DFT results

KYPo2 (R-3m) | r2SCAN+rVV10 | Bader partial charge averaged over K sites: 0.78 e | Bader partial charge averaged over Y sites: 1.82 e | Bader partial charge averaged over Po sites: -1.30 e
VBrCl₂ (P1̄) | r2SCAN+U+rVV10 | main component Vzz of the EFG tensor at Br: -20.8 ×10²¹ V/m² | Br quadrupolar asymmetry parameter ηQ: 0.45 | Br NQCC (absolute value): 155 MHz | highest NQR transition frequency for Br: 80.2 MHz
ScCuS2 (R3m) | DFT (r2SCAN) | lattice parameter a: 3.695 angstrom | unit-cell edge length c: 18.80 angstrom | theoretical density: 3.868 g/cm3 | ⟨dNN⟩: 2.338 angstrom
Ca2Fe2N3 (C2/m) | DFT (r2SCAN) | bulk-to-shear modulus ratio: 2.05 | vl: 6.70 km s⁻¹ | S-wave velocity VS: 3.64 km s⁻¹ | average sound velocity: 4.07 km s⁻¹ | Debye temp.: 512 K | amorphous limit of the lattice thermal conductivity: 1.4 W/(m K)
AgRhLa₄ (C2/c) | DFT (r2SCAN) | plasma frequency ωp: 2.14 eV | root-mean-square Fermi velocity: 2.36 ×10⁵ m/s | figure of merit ρ0λ: 27.2 ×10⁻¹⁶ Ω m² | minimum plasma energy ħω_p: 2.00 eV | maximum plasma frequency: 2.27 eV | product of resistivity and electron mean free path along the most favourable axis: 24.0 ×10⁻¹⁶ Ω m²
hexagonal C(0001)/cubic Rb₂Te(111) interface | r2SCAN+rVV10 | closest atomic contact across the interface: 3.23 angstrom | interfacial dipole energy: 0.761 eV
Ir₇Er₄Ge₆ (Im3̄m) | DFT (r2SCAN) | formation energy per atom: -0.98 eV atom⁻¹
eta-AuSn4 (Ccce), -3% uniaxial strain along [100] | hybrid DFT (HSE06) | DOS near EF (about ±0.2 eV): 0.367 states/eV per atom | uniaxial normal stress (compression negative): -2.054 GPa
V₃CoS₆ (P6₃22) | DFT (r2SCAN) | Co 3d orbital occupancy per atom: 7.6 | centre of gravity of the occupied Co 3d states with respect to the Fermi energy: -2.45 eV | V 3d orbital occupancy per atom: 3.9 | centre of gravity of the occupied V 3d states with respect to the Fermi energy: -2.47 eV | S 3p orbital occupancy per atom: 4.5 | centre of gravity of the occupied S 3p states with respect to the Fermi energy: -4.00 eV
PrKS₂ (R3̄m), (101̄4) surface, S-terminated, with KPr beneath, from the bulk band edges | r2SCAN+rVV10 (remark: 4f levels left out) | surface ionization potential (IP): 5.13 eV
Al₂ScBN₄ (R3m) | HSE06+BSE | electron–hole binding energy of the lowest direct excitonic state: 0.749 eV | energy of the lowest optically active exciton: 3.510 eV | refractive index n at 589 nm with electron-hole interaction: 2.366
Ni₅As₂ (P6₃cm) | DFT (r2SCAN) | Ni 3d orbital occupancy per atom: 8.9 | centre of gravity of the occupied Ni 3d states with respect to the Fermi energy: -2.02 eV | As 4s orbital occupancy per atom: 1.6 | centre of gravity of the occupied As 4s states with respect to the Fermi energy: -12.94 eV | As 4p orbital occupancy per atom: 3.8 | centre of gravity of the occupied As 4p states with respect to the Fermi energy: -5.61 eV
ReNbBiO₆ (R3) | r2SCANh | largest atomic magnetic moment: 1.35 Bohr magnetons | saturation magnetization: 0.00 T | energy advantage of parallel spin alignment over the best alternative arrangement: -90 meV per magnetic atom
Al2GeSe (I-42d) | DFT (r2SCAN) (remark: signs depend on the cell's orientation) | piezoelectric stress constant (e14): 0.24 C/m2 | piezoelectric stress constant (e36): 0.19 C/m2
TiV3Ga2C2 (P3m1) | DFT (r2SCAN) | volume-normalised absorption cross-section of a small spherical particle in water over 400–700 nm: 12 μm²/μm³ | volume-normalised absorption cross-section of a small spherical particle in water over 700–1350 nm: 5.1 μm²/μm³
Fm-3m AgCl(100) on R-3 CaSnO3(0001) | r2SCAN+rVV10 with HSE06 band edges | Ev(AgCl) - Ev(CaSnO₃): 1.74 eV | Ec(AgCl) - Ec(CaSnO₃): -0.701 eV
ZrGeTe₄ (Cmc2₁), conduction electrons | r2SCAN + SOC (remark: The undoped crystal's own electrons and holes change the coefficient by 10 μV/K or more up to 10¹⁹ per cm³ at 600 K and up to 10¹⁹ at 900 K, and the second set's often at heavier doping and lower temperature too. Those values hang on the gap, and on giving electrons and holes the same relaxation time. r2SCAN usually makes a gap too narrow. HSE06 gives these bands a gap of 0.62 eV) | S at carrier concentration 1e+18 cm⁻³ and T = 600 K: -242 uV/K | S at carrier concentration 1e+19 cm⁻³ and T = 600 K: -366 uV/K | S at carrier concentration 1e+20 cm⁻³ and T = 600 K: -197 uV/K | S at carrier concentration 1e+21 cm⁻³ and T = 600 K: -62 uV/K
a-La₂Si₂O₇, H interstitial, averaged over sites, EF = E_VBM, relative to H₂ molecules | DFT (r2SCAN) (remark: the same calculation in HSE06 failed its lab check; a learned potential made the glass) | formation energy of the +1 charge state: -2.41 eV | formation energy of the 0 charge state: 1.80 eV | formation energy of the -1 charge state: 3.46 eV
PbTlIrH₆ (P3m1) | DFT (r2SCAN) | main component Vzz of the EFG tensor at Tl: 3.60 ×10²¹ V/m² | Tl quadrupolar asymmetry parameter ηQ: 0.00 | Pb quadrupolar asymmetry parameter ηQ: 0.00
Al₂ZnNb (I4̄m2) | DFT (r2SCAN) | volume-normalised absorption cross-section of a small spherical particle in water over 400–700 nm: 9.5 μm²/μm³ | volume-normalised absorption cross-section of a small spherical particle in water over 700–1350 nm: 7.1 μm²/μm³
CaV3Sb4 (Fmmm), W substituting for V (site 1 of 2), 1 in 12 | PBEsol+DMFT | long-time d-shell moment in the paramagnet (maximum over sites): 0.620 Bohr magnetons | max. instantaneous d moment: 2.020 Bohr magnetons
ReNaKH₉ (Pnma) | DFT (r2SCAN) | elastic constant C11: 41.4 GPa | elastic constant C12: 14.0 GPa | elastic constant C13: 16.6 GPa | elastic constant C22: 39.6 GPa | elastic constant C23: 15.1 GPa | elastic constant C33: 38.2 GPa
GaYF₆ (Fm3̄m), (001)-plane biaxial strain: +1% | HSE06+BSE | electron–hole binding energy of the lowest direct excitonic state: 2.218 eV | energy of the lowest optically active exciton: 7.098 eV | refractive index n at 589 nm with electron-hole interaction: 1.486
hexagonal Ti(0001)/cubic ZnSe(111)B interface, coincidence cell 4 | r2SCAN+rVV10 (remark: this method failed a lab check: work of separation) | work of separation W_sep: 3.03 J m-2
CeSeBr (P4/nmm) | SevenNet-l3i5 (machine-learned potential) | Hill shear modulus: 24.56 GPa | E_Hill: 64.02 GPa | elastic constant C11: 70.57 GPa | elastic constant C12: 41.86 GPa | elastic constant C13: 37.99 GPa | elastic constant C33: 122.2 GPa
BeCd₄Se₅ (I4̄), interstitial Be, optimal growth conditions for forming the defect | r2SCAN+rVV10 with HSE06 band edges (remark: further charges may be stable) | formation energy at the VBM for charge state +2: -0.88 eV | formation energy at the VBM for charge state +1: 1.01 eV | formation energy at the VBM for charge state 0: 2.97 eV
PtTiBa₂O₆ (Fm3̄m) | DFT (r2SCAN) | lowest Γ-point phonon frequency excluding acoustic modes (imaginary reported as negative): 131.7 cm⁻¹ | direction-averaged lattice contribution to the thermal conductivity at 300 K: 7.480 W/(m K) | mean phonon thermal conductivity κph at 300 K, excluding phonon-isotope scattering: 7.515 W/(m K)
cubic LuMg(110)/orthorhombic Gd₃GaO₆(110) interface | r2SCAN+rVV10 | closest atomic contact across the interface: 2.10 angstrom | interfacial dipole energy: 1.96 eV
InCuAgCl₆ (C2) | DFT (r2SCAN) | energy above the ground-state hull: 29 meV/atom | cohesive energy (E_coh): 2.87 eV atom⁻¹ | theoretical density: 3.96 g/cm3
Zn₃Ca₂O₅ (R3m) | DFT (PBEsol) (remark: without LO-TO splitting) | ω_max(Γ): 611 cm⁻¹
Al₃Ni₂Ca₂ (C2/m) | DFT (r2SCAN) | Bader partial charge averaged over Ca sites: 1.31 e | Bader partial charge averaged over Ni sites: -2.47 e | Bader partial charge averaged over Al sites: 0.77 e
Al₄CuPtCa₂ (Amm2) | DFT (r2SCAN) | calculated band gap with SOC: 0.00 eV